Within vdW-DF3-opt1, ZrSn2O6 [P-31m] is found to have a unit cell volume (9 atoms) of 110.6 Å³. Within PBE+D3, fluorite-type SiO2 is found to have a conventional cell volume (12 atoms) of 95.61 Å³. CaCoCH [P42/mmc] was studied in r²SCAN, where its unit cell volume (Z = 2) equals 92.96 Å³ and its volume per atom equals 11.62 Å³. lonsdaleite (C) [P63/mmc] was studied in PET-OMAD-S+D3(BJ) (machine-learned potential), where its unit cell volume (4 atoms) equals 22.36 Å³. InGa2Te2 [Cm] was studied in LDA, where its volume of the unit cell (Z = 2) equals 253.3 Å³. Within r²SCAN+U+rVV10, orthorhombic CaVO3 [Pnma] is found to have a unit cell volume of 213.6 Å³ and a number of formula units Z of 4. VSe2 [R-3m] was studied in r²SCAN+D3(BJ)-ATM, where its volume of the unit cell (hexagonal axes) equals 189.0 Å³, its number of formula units Z equals 3 and its volume per atom equals 21.00 Å³. Within r²SCAN, CaNi2Sb2 [I4/mmm] is found to have a unit-cell volume of 202.2 Å³, a number of formula units Z of 2 and a volume per atom of 20.22 Å³.